Computed values

Compound; Symmetry; System; Functional; Remark; Result
Sr-La-Cu compound SrLaCu₃; Cmcm; -; r2SCAN; -; "nearest neighbours (Cu–Cu) 2.45 Å; nearest neighbours (La–Cu) 3.14 Å; nearest neighbours (Sr–Cu) 3.14 Å"
manganese nickel germanide (MnNi₅Ge); P4/mmm; -; r2SCAN; -; "mean Bader charge (Mn) 0.70 e; mean Bader charge (Ni) -0.16 e; mean Bader charge (Ge) 0.11 e"
Zr-Au-Al compound ZrAu₂Al; Fm3̄m; -; PBEsol; -; volume 17.7 Å³ per atom
B₂BaO₆Ti; P6₃/m; -; HSE06; -; computed band gap 4.18 eV
KFePdF6; P312; -; HSE06; -; "sizes of the largest moments within atomic spheres (Fe) 4.13 μB; sizes of the largest moments within atomic spheres (Pd) 1.47 μB"
Ni-In-Ga compound NiInGa; F4̄3m; -; r2SCAN; -; "electrons per atom (filled shells, Ni 3d) 8.9; band centre from the Fermi level (filled shells, Ni 3d) -1.89 eV; electrons per atom (filled shells, In 5s) 1.1; band centre from the Fermi level (filled shells, In 5s) -5.87 eV; electrons per atom (filled shells, In 5p) 2.0; band centre from the Fermi level (filled shells, In 5p) -3.70 eV"
Mn-Fe-Pt-Ni compound MnFe₂PtNi₂; C2/m; -; PBEsol+DMFT; -; "largest lasting moment of a d shell in the paramagnet 3.376 μB; largest instantaneous moment of a d shell 3.580 μB"
Mg-Bi compound Mg₈Bi; I4/mmm; (100) face, film thickness 14.6 Å; r2SCAN; -; computed band gap 0.00 eV
Cr2Ni6Rh; Fmmm; -; r2SCAN; metallic, and in good metals electrons carry most of the heat; "bulk over shear modulus 1.84; longitudinal sound speed 5.95 km/s; transverse sound speed 3.34 km/s; mean sound speed 3.72 km/s; Debye temperature 492 K; minimum lattice thermal conductivity 1.4 W/(m K)"
Na4(O2)F6; P-1; -; r2SCAN; -; volume 13.2 Å³ per atom
LaYGeS; R3m; -; r2SCAN+rVV10; -; "electrons per atom (filled shells, La 5d) 2.0; electrons per atom (filled shells, La 4f) 0.2; band centre from the Fermi level (filled shells, La 4f) -1.60 eV; electrons per atom (filled shells, Y 4d) 1.9; electrons per atom (filled shells, Ge 4s) 1.4; band centre from the Fermi level (filled shells, Ge 4s) -7.47 eV"
sodium holmium plutonium telluride (Na₂HoPuTe₄); P2/m; -; r2SCAN+rVV10; -; net moment without 4f moments 0.00 μB per formula unit